compound  symmetry  method  result
Zn9Ni2Sc3  Immm  r²SCAN  scandium 3d occupation number per atom 2.2; normalized first moment of the occupied Sc 3d projected density of states about E_F -1.78 eV; nickel 3d occupation number per atom 9.0; normalized first moment of the occupied Ni 3d projected density of states about E_F -1.86 eV; zinc 3d occupation number per atom 10; normalized first moment of the occupied Zn 3d projected density of states about E_F -7.45 eV
MnTl2Cl6  Fm-3m  r²SCAN+U+rVV10  thallium 6s occupation number per atom 2.0; mean energy of the filled thallium 6s states measured from the valence band edge -2.54 eV; thallium 6p occupation number per atom 0.7; manganese 3d occupation number per atom 5.0; mean energy of the filled manganese 3d states measured from the valence band edge -4.07 eV; chlorine 3p occupation number per atom 5.4
ZnNiAc  P-6m2  r²SCAN  actinium 6d occupation number per atom 2.6; normalized first moment of the occupied Ac 6d projected density of states about E_F -2.35 eV; actinium 5f occupation number per atom 0.5; normalized first moment of the occupied Ac 5f projected density of states about E_F -2.00 eV; nickel 3d occupation number per atom 8.9; normalized first moment of the occupied Ni 3d projected density of states about E_F -1.56 eV
CuBaAsSe3  P21/m  r²SCAN+rVV10  arsenic 4p occupation number per atom 2.6; selenium 4p occupation number per atom 4.8; mean energy of the filled selenium 4p states measured from the valence band edge -3.28 eV